compound  space group  theory  net magnetic moment per formula unit [μB]
NiPtF6  R-3  HSEsol  2.0